film of W(110) on B-ended Mo2B(001)
functional: r2SCAN+rVV10
interface separation energy: 5.64 J m-2
work of adhesion (limited to the metal's work of cohesion): 5.64 J m-2
equilibrium wetting angle θeq: 64 °
vertical distance across the interface: 1.50 Å

cubic K2PtCl6(110)/cubic BaSnO3(110)
functional: r2SCAN+rVV10
work of separation per unit area: 0.318 J m-2
shortest interfacial contact distance: 2.71 Å
interfacial dipole energy: -0.292 eV